Computed values

Formula, Symmetry, Functional, Result
orthorhombic TaCu₇LaBa₁₆Te₇O₄₈, "Cmmm, no. 65", r2SCAN meta-GGA, conventional cell volume 2240 Å³; number of formula units Z 2; volume per atom 14.00 Å³
YAl2N3, P-3m1, PET-MAD-S 1.6 (machine-learned potential), unit cell volume 61.93 Å³; number of atoms in the cell 6
triclinic Sc(NO₃)₂(OH)·3H₂O, "P1̄, no. 2", r2SCAN+rVV10, cell volume V (40 atoms) 378.0 Å³
tetragonal Ni₂LaSi₂, "I4/mmm, no. 139", HSE06 hybrid DFT, unit cell volume 161.6 Å³; number of formula units Z 2; volume per atom 16.16 Å³
tetragonal BiSnAu₂Ba, "I4̄m2, no. 119", r2SCAN+rVV10, volume of the unit cell 273.4 Å³; number of formula units Z 2; volume per atom 27.34 Å³
orthorhombic OsScP, "Ima2, no. 46", r2SCAN meta-GGA, cell volume V (Z = 12) 537.1 Å³
monoclinic Sc₅GaN₆, "Cm, no. 8", DFT (PBE), volume of the conventional unit cell (24 atoms) 318.5 Å³; volume per atom 13.27 Å³
orthorhombic AlCa₂NO₂, "Cmc2₁, no. 36", DFT (PBEsol), unit cell volume 347.7 Å³; number of atoms in the cell 24